With MACE-MPA-0 (machine-learned potential), we obtain for Ba3SrAu8Al4Sn4 in I4mm a conventional cell volume of 996.2 Å³, a number of formula units Z of 2 and a volume per atom of 24.91 Å³.